DFT results

At the r²SCAN level, BaAs₂O₆ (space group No. 193) shows a cell volume (Z = 2) of 243.2 Å³ and a volume per atom of 13.51 Å³.
According to PET-OMAD-S+D3(BJ) (machine-learned potential), SiGe3S4Se4 (space group P1) has a cell volume of 275.2 Å³ and a number of formula units Z of 1.
At the r²SCAN level, HfAgZn (space group P-6m2) shows a cell volume (Z = 1) of 52.25 Å³.
At the PET-OMat-S (machine-learned potential) level, SrAuP (space group Cmc21) shows a cell volume of 304.6 Å³ and a number of atoms in the cell of 12.
According to PBEsol, Sr2CaSbBr2Cl (space group P4/mmm) has a cell volume of 238.8 Å³, a number of atoms in the cell of 7 and a volume per atom of 34.11 Å³.
At the optPBE-vdW level, ferroelectric LiNbO₃ (space group No. 161) shows a cell volume (hexagonal axes, 30 atoms) of 325.3 Å³.
At the PBEsol level, Ga₃P₂Sb (space group No. 8) shows a cell volume (24 atoms) of 543.0 Å³.
According to optB86b-vdW, HSi₂O₃Cl (space group No. 8) has a cell volume of 231.6 Å³ and a number of formula units Z of 2.
According to LDA, W₃TiSi₅ (space group No. 8) has a cell volume of 249.9 Å³, a number of atoms in the cell of 18 and a volume per atom of 13.88 Å³.
According to r2SCAN+U, Ba₃Sr₂Fe₃O₁₀(O₂) (space group No. 123) has a cell volume of 269.8 Å³, a number of atoms in the cell of 20 and a volume per atom of 13.49 Å³.
At the r²SCAN level, Ge-III shows a cell volume of 251.3 Å³, a number of atoms in the cell of 12 and a volume per atom of 20.94 Å³.
According to r²SCAN, PbZnSSe (space group No. 186) has a cell volume of 226.1 Å³ and a number of formula units Z of 2.
According to WC, PbCaNb2O6 (space group P4/mmm) has a cell volume of 129.5 Å³ and a number of atoms in the cell of 10.
According to r²SCAN, Ra₃Pd₂ (space group No. 194) has a cell volume (Z = 2) of 438.8 Å³ and a volume per atom of 43.88 Å³.
According to PET-OMat-S (machine-learned potential), TaNbW2Co8 (space group P3m1) has a cell volume of 148.0 Å³ and a number of formula units Z of 1.
According to rev-vdW-DF2, hexagonal La₂O₂S has a cell volume (Z = 1) of 98.05 Å³.
According to r2SCAN+rVV10, Nb₂PN (space group No. 194) has a cell volume of 107.0 Å³, a number of atoms in the cell of 8 and a volume per atom of 13.38 Å³.
According to r2SCAN+rVV10, LiBiS₂ (space group No. 166) has a cell volume (hexagonal axes, 12 atoms) of 253.9 Å³.
At the MACE-MPA-0 (machine-learned potential) level, NiCu₃ (space group No. 12) shows a cell volume (Z = 2) of 93.61 Å³.
According to CHGNet 0.3.0 (machine-learned potential), HfTi3O8 (space group P-4m2) has a cell volume of 127.2 Å³, a number of formula units Z of 1 and a volume per atom of 10.60 Å³.
At the PBEsol level, InGaAl₄P₂As₄ (space group No. 12) shows a cell volume of 436.7 Å³ and a number of formula units Z of 2.
At the CHGNet 0.3.0+D3(BJ) (machine-learned potential) level, CdBr₂ (space group No. 166) shows a cell volume (hexagonal axes) of 528.6 Å³ and a number of atoms in the cell of 18.
According to r²SCAN, Sr₂Al₃ (space group No. 43) has a cell volume (Z = 8) of 1116 Å³.
At the r²SCAN level, Sc2ZrTaOs3Ir (space group Pmm2) shows a cell volume of 132.6 Å³, a number of atoms in the cell of 8 and a volume per atom of 16.57 Å³.
At the r²SCAN level, Sr2YTaO6 (space group P21/c) shows a cell volume (Z = 2) of 282.8 Å³.
According to r²SCAN, Ti5Mn3Co2 (space group R-3m) has a cell volume (hexagonal axes, 30 atoms) of 385.8 Å³ and a volume per atom of 12.86 Å³.
According to r2SCANh, Mg₂HgZnS₄ (space group No. 121) has a cell volume of 360.5 Å³, a number of formula units Z of 2 and a volume per atom of 22.53 Å³.
According to r2SCAN+U+rVV10, O1-CoO₂ (space group No. 164) has a cell volume (Z = 1) of 29.55 Å³ and a volume per atom of 9.850 Å³.
At the r²SCAN level, TaNbCo₄In₂ (space group No. 123) shows a cell volume of 115.3 Å³ and a number of formula units Z of 1.
According to r²SCAN, MgAlF₅ (space group No. 71) has a cell volume (14 atoms) of 158.2 Å³ and a volume per atom of 11.30 Å³.
At the OFR2 level, Zr₂WSi₂ (space group No. 127) shows a cell volume of 168.0 Å³ and a number of atoms in the cell of 10.
According to r²SCAN, MgZnYSi₂ (space group No. 47) has a cell volume (5 atoms) of 93.02 Å³.